Simulation summary

1. Ti4CN3 (space group P2/c): DFT (PBEsol) superconducting energy gap 0.48 meV, relative width of the superconducting gap distribution 46 %, London magnetic penetration depth 44 nm, superconducting coherence length 160 nm, phonon-enhanced Sommerfeld coefficient 10 mJ/(K² mol of formula units), N(E_F) for both spins 0.37 per eV per atom
2. TaNb2Sn (space group P4_2/mmc): PBEsol + SOC superconducting energy gap 2.5 meV, relative width of the superconducting gap distribution 40 %, London magnetic penetration depth 94 nm, superconducting coherence length 8.4 nm, phonon-enhanced Sommerfeld coefficient 27 mJ/(K² mol of formula units), N(E_F) for both spins 1.24 per eV per atom
3. HfZr2N3 (space group P-3m1): DFT (r2SCAN) superconducting energy gap 2.1 meV, relative width of the superconducting gap distribution 45 %, London magnetic penetration depth 33 nm, superconducting coherence length 52 nm, phonon-enhanced Sommerfeld coefficient 8.3 mJ/(K² mol of formula units), N(E_F) for both spins 0.32 per eV per atom
4. SrPtGe3 (space group I4mm): PBEsol + SOC superconducting energy gap 0.029 meV, London magnetic penetration depth 52 nm, superconducting coherence length 3900 nm, phonon-enhanced Sommerfeld coefficient 4.6 mJ/(K² mol of formula units), N(E_F) for both spins 0.28 per eV per atom, ω_p 4.5 eV
5. MgCu2-type SrAl2 (space group Fd-3m): DFT (r2SCAN) superconducting energy gap 0.11 meV, London magnetic penetration depth 44 nm, superconducting coherence length 1000 nm, phonon-enhanced Sommerfeld coefficient 4.5 mJ/(K² mol of formula units), N(E_F) for both spins 0.45 per eV per atom, ω_p 5.3 eV